DFT results

Calculations on TiRuNiAl intermetallic (F-43m) with hybrid DFT (HSE06) yield a unit-cell volume of 209.9 Å³, a number of atoms in the cell of 16 and a volume per atom of 13.12 Å³.
With DFT (PBEsol), we obtain for t-LaVO4 a unit cell volume (Z = 4) of 358.3 Å³.
With PBEsol+D3(BJ), we obtain for Al2Ga2TeSSe4 (Pm) a unit-cell volume (10 atoms) of 220.7 Å³ and a volume per atom of 22.07 Å³.
Calculations on BaAu2Sn2 intermetallic (P21/m) with DFT (r2SCAN) yield a unit-cell volume (Z = 2) of 263.2 Å³.
Calculations on TiMo2 intermetallic (Fmmm) with DFT (PBE) yield a cell volume V of 191.3 Å³ and a number of formula units Z of 4.
With SevenNet-0 (machine-learned potential), we obtain for InBNSb (P3m1) (remark: doubtful: it relaxed to a cell whose proportions differ from the given one's by over 8%) a conventional cell volume of 128.6 Å³ and a number of formula units Z of 2.
Calculations on Na3CoGeO5 (P21) with r2SCAN+U yield a unit cell volume (Z = 2) of 273.4 Å³.
With vdW-DF-cx, we obtain for the cadmium antimonide CdSb (Pbca) a cell volume (16 atoms) of 458.2 Å³ and a volume per atom of 28.64 Å³.
Calculations on Hf2Ni4ZnGa intermetallic (P-31m) with DFT (r2SCAN) yield a unit cell volume (24 atoms) of 336.4 Å³.
Calculations on Cu3SbTe4 (C2/m) with MACE-MPA-0 (machine-learned potential) yield a conventional cell volume of 387.9 Å³, a number of formula units Z of 2 and a volume per atom of 24.25 Å³.
With DFT (r2SCAN), we obtain for the tantalum chromium carbide TaCr2C (Cmmm) a conventional cell volume (Z = 2) of 94.35 Å³ and a volume per atom of 11.79 Å³.
With r2SCAN+U, we obtain for the sodium nickel fluoride Na2NiF5 (P4/m) a conventional cell volume (Z = 1) of 110.9 Å³ and a volume per atom of 13.86 Å³.
Calculations on wüstite (FeO) with DFT (PBEsol) yield a cell volume V of 76.70 Å³, a number of formula units Z of 4 and a volume per atom of 9.588 Å³.
With PBE+D3(BJ), we obtain for TiVP2S6 (C2) (remark: doubtful) a unit cell volume of 364.3 Å³ and a number of formula units Z of 2.
With vdW-DF2, we obtain for InGaAl3As5 (Cm) a unit cell volume (20 atoms) of 532.8 Å³.
Calculations on SnSSe (P-3m1) with PBE+D3(BJ) yield a cell volume V of 138.0 Å³ and a number of formula units Z of 2.
Calculations on LiV3O(PO4)3 (P21/m) with r2SCAN+U yield a volume of the unit cell (Z = 2) of 478.0 Å³ and a volume per atom of 11.95 Å³.
With rVV10, we obtain for W3MoSe2Te6 (P3m1) a volume of the conventional unit cell of 302.4 Å³ and a number of formula units Z of 1.
Calculations on the yttrium zirconium nitride YZr2N3 (P-3m1) with SCAN+rVV10 yield a volume of the conventional unit cell of 76.16 Å³ and a number of atoms in the cell of 6.
Calculations on the aluminum telluride Al2Te3 (P21/m) with r2SCAN+rVV10 yield a unit cell volume of 328.8 Å³ and a number of atoms in the cell of 10.
With r2SCAN+rVV10, we obtain for the cesium dysprosium magnesium chloride CsDyMgCl6 (P312) a unit cell volume (Z = 1) of 296.1 Å³.
Calculations on L12 VRh3 with PET-OMAD-S (machine-learned potential) yield a unit cell volume of 52.86 Å³ and a number of formula units Z of 1.
With DFT (PBEsol), we obtain for CaTcF6 (R-3) a cell volume V (hexagonal axes, 24 atoms) of 431.7 Å³.
Calculations on the copper chromium selenide CuCrSe2 (R3m) with DFT (PBEsol) yield a cell volume (hexagonal axes, 12 atoms) of 220.2 Å³ and a volume per atom of 18.35 Å³.
With r2SCAN+D3, we obtain for the cesium lutetium sulfide CsLu7S11 (Cmce) a volume of the unit cell (Z = 8) of 3767 Å³.
With DFT (PBEsol), we obtain for Cs2CeI5Br (Cm) a unit cell volume (Z = 2) of 785.8 Å³.
Calculations on the cesium niobium oxide CsNbO3 (P4mm) with hybrid DFT (HSE06) yield a cell volume V (Z = 1) of 90.50 Å³.
Calculations on the indium tin iodide InSnI4 (P1) with DFT (r2SCAN) yield a volume of the conventional unit cell of 577.8 Å³, a number of formula units Z of 2 and a volume per atom of 48.15 Å³.
Calculations on the zirconium titanium oxide ZrTiO4 (I-4m2) with DFT (r2SCAN) yield a unit cell volume of 154.4 Å³, a number of atoms in the cell of 12 and a volume per atom of 12.86 Å³.
Calculations on Zn2AlIn2MnS8 (C2/m) with DFT (PBEsol) yield a unit cell volume of 543.2 Å³ and a number of formula units Z of 2.
Calculations on the cobalt zinc selenide CoZnSe2 (Cm) with DFT (PBE) yield a conventional cell volume (Z = 2) of 184.0 Å³.
Calculations on MgHf2In intermetallic (P4/mmm) with DFT (PBEsol) yield a volume of the unit cell of 82.70 Å³ and a number of atoms in the cell of 4.